Calculated properties

| Crystal | Symmetry | Theory | Result | lab value |
|---|---|---|---|---|
| Ga2HfTe4 | P3m1 | hybrid DFT (HSE06) | theoretical direct band gap 1.26 eV | - |
| Ac1 Bi1 O6 Ra2 | C2/m, monoclinic | hybrid DFT (HSE06) | theoretical band gap E_g 3.35 eV | - |
| half-Heusler HfNiSn | F-43m | DFT (PBEsol) | Poisson's ratio ν_H in the Hill approximation 0.251; isotropic aggregate V_P 4.854 km s⁻¹; transverse elastic wave velocity in the polycrystal 2.799 km s⁻¹; elastic Debye temperature θ_D 351.1 K | Poisson's ratio 0.223 (half-Heusler, polycrystal, hot-pressed) |
| KLi2BAs2 | I4/mmm | r2SCAN+rVV10 | formation energy per atom -0.50 eV per atom | - |